Simulation summary

At the PBEsol level, Co3TeO6 (R-3) (remark: another spin order may be lower) shows a magnetic moment of 9.0 μB/formula unit.

According to r2SCAN+rVV10, CsLiHg$_{2}$Br$_{6}$ (No. 140) has a magnetic moment of 0.00 μB/formula unit.